Computed values

crystal, symmetry, method, remark, Pugh's ratio B/G, longitudinal speed of sound [km s⁻¹], sound velocity vT (shear mode) [km s⁻¹], average sound speed v_avg [km s⁻¹], θD [K], minimal lattice thermal conductivity (k_min) [W/(m K)]
monoclinic Hf3SnO8, P2, r2SCAN, -, 2.32, 5.81, 3.04, 3.40, 440, 1.3
tetragonal RuRh4In5, P4/mmm, r2SCAN, "metallic, and in good metals electrons carry most of the heat", 2.47, 4.94, 2.53, 2.84, 332, 0.86
Ba3SrGa3, P63/mmc, r2SCAN, "metallic, and in good metals electrons carry most of the heat", 1.84, 2.83, 1.59, 1.77, 162, 0.31
B2 uranium arsenide, -, r2SCAN, "metallic, and in good metals electrons carry most of the heat", 2.67, 3.63, 1.81, 2.04, 216, 0.51